Calculated properties

* lithium metazirconate [#65], vacant oxygen site (VO): the study of a defect (r2SCAN, against HSE06's band edges) O vacancy formation energy under O-poor conditions with the Fermi level at mid-gap -1.44 eV